DFT results

compound & space group & case & experimental value & theory & remark & result \\
\hline
Y2PdGa & P4/mmm & - & - & r²SCAN & - & optical dielectric constant (real part, 633 nm) -2.6; imaginary part of the dielectric function at 633 nm 17 \\
LaYPtCu & Amm2 & - & - & r²SCAN & - & Pt 5d orbital occupancy per atom 9.0; centre of gravity of the occupied Pt 5d states with respect to the Fermi energy -3.51 eV; Cu 3d orbital occupancy per atom 9.7; centre of gravity of the occupied Cu 3d states with respect to the Fermi energy -3.26 eV \\
Na2PuO3 & C2/c & - & - & r²SCAN & - & magnetization M 0.7 Bohr magnetons per atom \\
MgSc$_3$N & P2$_1$/m, #11 & - & - & r²SCAN & - & C$_{46}$ -15.4 GPa \\
SbS$_2$ & C2, #5 & using the AsS$_2$ cell parameters & - & rVV10 & - & calculated E$_g$^dir 1.061 eV \\
Sn$_2$Al$_2$Ca$_2$O$_9$ & Pbcn, #60 & Sn$_\text{Ca}$ & - & r2SCAN with HSE06 band edges & further charges may be stable & emission FWHM at 300 K for hole capture in charge state 0 0.65 eV \\
TaRhCoZn & F-43m & +2.4% biaxial strain in the (110) plane & - & r²SCAN & - & magnetization M 0.3 Bohr magnetons per atom \\
BiSr$_3$O$_6$ & R$\bar{3}$, #148 & - & - & r²SCAN & - & vibrational free energy at 50 K 46 meV atom⁻¹; vibrational free energy at 100 K 44 meV atom⁻¹; vibrational free energy at 200 K 30 meV atom⁻¹; vibrational free energy at 298 K 6 meV atom⁻¹; vibrational free energy at 600 K -105 meV atom⁻¹; vibrational free energy at 1000 K -310 meV atom⁻¹ \\
2H-MoS2 & P63/mmc & O on S's site next to O on S's site & - & HSE06 & shallow levels aren't counted & energetically favoured charge state throughout the gap 0 e \\
IrAg$_2$RbCl$_8$ & P$\bar{1}$, #2 & - & - & r2SCAN+rVV10 & - & average volume of rubidium atoms by Bader partitioning 27.6 Å³; average volume of silver atoms by Bader partitioning 18.4 Å³; average volume of iridium atoms by Bader partitioning 13.9 Å³; average volume of chlorine atoms by Bader partitioning 27.2 Å³ \\
Ba8As5F & I-4 & holes & - & r2SCAN + SOC & The undoped crystal's own electrons and holes change the coefficient by 10 μV/K or more up to 10¹⁸ per cm³ at 900 K, and the second set's often at heavier doping and lower temperature too. Those values hang on the gap, and on giving electrons and holes the same relaxation time. r2SCAN usually makes a gap too narrow. HSE06 gives these bands a gap of 1.40 eV & S (300 K, doping 1e+18 cm⁻³) 514 μV K⁻¹; S (300 K, doping 1e+19 cm⁻³) 319 μV K⁻¹; S (300 K, doping 1e+20 cm⁻³) 148 μV K⁻¹; S (300 K, doping 1e+21 cm⁻³) 43 μV K⁻¹ \\
zirconium tetrafluoride & Ccce, #68 & - & ZrF4 (C2/c): cohesive energy 5.85 eV per atom (heats of formation), density 4.5 g/cm³ & r2SCAN+rVV10 & - & energy above the ground-state hull 78 meV atom⁻¹; E$_{coh}$ 5.91 eV per atom; ρ 4.63 g/cm^3 \\
BiLaNa$_2$Se$_4$ & P2/m, #10 & - & - & r2SCAN+rVV10 & - & hole effective mass at 14 degrees from the crystallographic a direction 0.27 m0; hole effective mass at 14° from the c* axis 0.99 m0; m*$_h$,b 1.5 m0 \\
C15 YPt$_2$(100)/cubic barium oxide (100) interface & - & - & - & r2SCAN+rVV10 & this method failed a lab check: work of separation & W$_{sep}$ 1.50 J/m² \\
cubic Rb2GeF6 & Fm-3m & - & Rb2GeF6 (phase not stated): refractive index 1.3898 (at 589 nm, least principal value) & r2SCAN shifted to the HSE06 gap & - & static refractive index n(0) 1.41; high-frequency relative permittivity 1.98; refractive index at a wavelength of 589 nm 1.41; Abbe number 110; direct-transition absorption onset at α = 1 × 10⁴ cm⁻¹ 9.27 eV; calculated E$_{onset}$ − E$_g$ 0.50 eV \\
ZrZn$_2$/aluminum nitride (000$\bar{1}$) interface & - & - & - & r²SCAN & - & interfacial energy σ 0.89 J/m² \\
Sn$_2$La$_2$Sr & P4/mbm, #127 & - & - & r²SCAN & - & average volume of strontium atoms by Bader partitioning 25.0 Å³; average volume of lanthanum atoms by Bader partitioning 27.6 Å³; average volume of tin atoms by Bader partitioning 46.5 Å³ \\
GaAgSiSe$_4$ & I$\bar{4}$, #82 & Sn$_\text{Ga}$ & - & DD-RSH-CAM & - & (0/+) donor level above the valence band 1.78 eV; (0/+) donor level below the conduction band 1.31 eV; (−/0) acceptor level above the valence band 1.83 eV; (−/0) acceptor level below the conduction band 1.26 eV \\
copper(II) hexafluorosilicate & P$\bar{1}$, #2 & - & - & r²SCAN & - & energy above the ground-state hull 2 meV atom⁻¹; E$_{coh}$ 4.53 eV per atom; ρ 3.91 g/cm^3 \\
IrRuNiNb & Pmmm, #47 & - & - & r²SCAN & - & L* 85; color coordinate a* -1; colour coordinate b* 0.00; C*$_{ab}$ 1 \\
Ga$_3$InZn$_4$La$_2$ & P$\bar{4}$m2, #115 & - & - & r²SCAN & - & volume-specific absorption cross-section σ$_{abs}$/V of a small sphere in H₂O (400–700 nm) 12 μm²/μm³; volume-specific absorption cross-section σ$_{abs}$/V of a small sphere in H₂O (700–1350 nm) 5.2 μm²/μm³ \\
Ta2WCu & - & (110) film, about 9 Å thick, with Pt for the outermost Cu & - & r²SCAN & - & electron work function 4.9 eV \\
FeMgCuLaO$_6$ & Pc, #7 & - & - & r2SCAN+U & - & C$_{11}$ 269 GPa; C$_{12}$ 126 GPa; C$_{13}$ 102 GPa; C$_{22}$ 276 GPa; C$_{23}$ 81.8 GPa; C$_{33}$ 121 GPa \\
WSe2 & P63/mmc & S migration by the vacancy mechanism, bulk 2H, on Se's site, paired with a vacancy of Se, charge 0 & - & r²SCAN & - & migration barrier within the (0 0 1) plane 3.25 eV; highest solute-jump saddle-point energy E$_{sp}$ 3.25 eV; activation barrier for 3D migration (upper bound) 5.69 eV \\